Simulation summary

r2SCANh run on rhombohedral AlLiS2 (R-3m) finished: magnetization M = 0.00 μB/atom
r²SCAN run on hexagonal Fe12P7Zr2 (P-6) (remark: the magnetic order is undecided) finished: magnetization M = 0.00 μB/atom